Simulation summary

Task: estimate the PBEsol+DMFT at 600 K with a fixed double counting, paramagnetic result for FePdAl2 in Pm-3m (double counting: fixed, bands: pbesol, kelvin: 600).
Answer: DMFT bandgap E_g in the PM phase 0.0 eV, mass renormalisation factor within DMFT 1.45, Sommerfeld coefficient γ per formula unit from DMFT 6.9 mJ/(mol K²), maximum persistent local magnetic moment along one axis in the paramagnetic state (DMFT) 0.37 Bohr magnetons and largest equal-time local moment along one axis in DMFT 1.66 Bohr magnetons

Task: estimate the PBEsol+DMFT at 600 K, paramagnetic result for LiBa4MnWTeO12 in P3m1 (double counting: following, kelvin: 600).
Answer: DMFT bandgap E_g in the PM phase 1.3 eV, maximum persistent local magnetic moment along one axis in the paramagnetic state (DMFT) 4.79 Bohr magnetons and largest equal-time local moment along one axis in DMFT 4.81 Bohr magnetons

Q: What does r2SCAN+DMFT at 600 K with a fixed double counting, paramagnetic give for VPd₅ in Cmmm, #65 (double counting: fixed, bands: r2scan, kelvin: 600)?
A: The DMFT bandgap E_g in the PM phase is 0.0 eV.

Q: What does PBEsol+DMFT at 600 K with a fixed double counting, paramagnetic give for Ti₆Fe₂₄AlSi₁₇ in Immm, #71?
A: The DMFT bandgap E_g in the PM phase is 0.0 eV, the mass renormalisation factor within DMFT is 1.20, the Sommerfeld coefficient γ per formula unit from DMFT is 9.5 mJ/(mol K²), the largest equal-time local moment along one axis in DMFT is 1.59 Bohr magnetons and the maximum persistent local magnetic moment along one axis in the paramagnetic state (DMFT) is 0.07 Bohr magnetons.

Task: estimate the r2SCAN+DMFT at 600 K with a fixed double counting, paramagnetic result for NbTe₅ in Cmcm, #63.
Answer: DMFT bandgap E_g in the PM phase 0.0 eV, mass renormalisation factor within DMFT 1.15, Sommerfeld coefficient γ per formula unit from DMFT 5.9 mJ/(mol K²), DMFT instantaneous local magnetic moment 1.74 Bohr magnetons and DMFT persistent local moment 0.23 Bohr magnetons